Task: estimate the r²SCAN result for Rh3Zn [I4/mmm].
Answer: C11 322 GPa, C12 194 GPa, C13 190 GPa, C33 326 GPa, C44 136 GPa and C66 127 GPa

Q: What does r²SCAN give for La2MnZnN [P4/mmm]?
A: The C11 is 154 GPa, the C12 is 32.3 GPa, the C13 is 38.0 GPa, the C33 is 204 GPa, the C44 is 48.5 GPa and the C66 is 26.2 GPa.

Task: estimate the r²SCAN result for ZrTiC2 [R-3m].
Answer: C11 472 GPa, C12 123 GPa, C13 128 GPa, C33 470 GPa, C44 178 GPa and C14 3.0 GPa

Task: estimate the r²SCAN result for Tm3Ru [Pnma].
Answer: C44 28.5 GPa, C55 42.1 GPa and C66 38.8 GPa

Task: estimate the r²SCAN result for Hf2PtCu [P2_1/m].
Answer: C11 254 GPa, C12 133 GPa, C13 123 GPa, C22 255 GPa, C23 131 GPa and C33 202 GPa

Q: What does r²SCAN give for ZrPdCuGa [F-43m]?
A: The C11 is 166 GPa, the C12 is 145 GPa and the C44 is 48.5 GPa.

Task: estimate the r²SCAN result for Rb2Pb2Ge2O7 [P-3m1].
Answer: C11 106 GPa, C12 40.0 GPa, C13 13.3 GPa, C33 58.1 GPa, C44 16.5 GPa and C14 -4.1 GPa

Q: What does r²SCAN give for Mg4P6N12Te [I-43m]?
A: The C11 is 226 GPa, the C12 is 117 GPa and the C44 is 92.3 GPa.

Q: What does r²SCAN give for Zr3NiRhIrAl3 [P-6]?
A: The C11 is 244 GPa, the C12 is 95.7 GPa, the C13 is 144 GPa, the C33 is 194 GPa and the C44 is 95.7 GPa.

Q: What does r2SCAN+rVV10 give for AgCd2GaSe2S2 [Cm]?
A: The C44 is 16.5 GPa, the C55 is 17.7 GPa, the C66 is 11.7 GPa, the C15 is 9.8 GPa, the C25 is -2.8 GPa and the C35 is -1.9 GPa.

Task: estimate the r2SCAN+U result for VS3O9 [Cc].
Answer: C44 15.6 GPa, C55 22.3 GPa, C66 18.0 GPa, C15 2.5 GPa, C25 0.3 GPa and C35 -2.5 GPa

Q: What does r2SCAN+rVV10 give for KTaS4 [C2/c]?
A: The C11 is 42.9 GPa, the C12 is 8.1 GPa, the C13 is 11.1 GPa, the C22 is 18.1 GPa, the C23 is 15.6 GPa and the C33 is 74.5 GPa.

Task: estimate the r²SCAN result for Al3O3(PO4) [R3m].
Answer: C11 310 GPa, C12 119 GPa, C13 123 GPa, C33 347 GPa, C44 93.0 GPa and C14 -10.1 GPa

Q: What does r²SCAN give for Mg3PtAl3Ge2 [P-62m]?
A: The C11 is 156 GPa, the C12 is 51.5 GPa, the C13 is 58.9 GPa, the C33 is 151 GPa and the C44 is 48.5 GPa.

Task: estimate the r2SCAN+U result for Y2MnF8 [C2/m].
Answer: C11 92.3 GPa, C12 79.2 GPa, C13 59.6 GPa, C22 229 GPa, C23 109 GPa and C33 145 GPa

Task: estimate the r²SCAN result for Ir4ZnB3 [Pmmm].
Answer: C11 575 GPa, C12 150 GPa, C13 167 GPa, C22 518 GPa, C23 182 GPa and C33 393 GPa